DFT (r2SCAN) gives NaYMgWO6 (space group No. 4) (600 K) an a-axis lattice thermal conductivity of 2.6 W/(m K), a κ_lat (b axis) of 2.8 W/(m K) and a lattice part of the thermal conductivity along c of 2.2 W/(m K).